| compound | symmetry | theory | remark | net moment [μB/formula unit] |
|---|---|---|---|---|
| Ca2NiGe3 | Pnnm | DFT (PBE) | - | 0.00 |
| Mn3Fe6Co2Ni4 | P-1 | DFT (PBEsol) | doubtful; another spin order may be lower | 10.43 |
| YTl2O | P4/nmm | r2SCAN meta-GGA | - | 0.00 |
| Ca2Zr3N4 | R-3m | r2SCAN meta-GGA | - | 0.00 |